r2SCAN meta-GGA run on Ba(N3)Cl in P21/m, at 300 K finished: lattice thermal conductivity = 1.8 W/(m K), isotopically pure lattice thermal conductivity = 1.8 W/(m K), lattice thermal conductivity in 100 nm grains = 1.5 W/(m K), lattice thermal diffusivity = 1.1 mm²/s, isochoric heat capacity = 1.64 MJ/(m³ K)
r2SCAN meta-GGA run on GaCaB3O7 in Cmme, calculated at 600 K finished: lattice thermal conductivity = 4.5 W/(m K), isotopically pure lattice thermal conductivity = 4.6 W/(m K), lattice thermal conductivity in 100 nm grains = 4.1 W/(m K), lattice thermal diffusivity = 1.1 mm²/s, isochoric heat capacity = 3.93 MJ/(m³ K), heat capacity weighted anharmonic linewidth percent of frequency = 3.7
r²SCAN+rVV10 run on As2TeSe2 in C2/m, calculated at 300 K finished: lattice thermal conductivity = 1.4 W/(m K), isotopically pure lattice thermal conductivity = 1.4 W/(m K), lattice thermal conductivity in 100 nm grains = 1.2 W/(m K), lattice thermal diffusivity = 0.91 mm²/s, isochoric heat capacity = 1.53 MJ/(m³ K), heat capacity weighted anharmonic linewidth percent of frequency = 5.0
r²SCAN+U run on W2CrLiO8 in C2/c, calculated at 300 K finished: lattice thermal conductivity (a) = 4.6 W/(m K), lattice thermal conductivity (b) = 3.8 W/(m K), lattice thermal conductivity (c) = 7.8 W/(m K)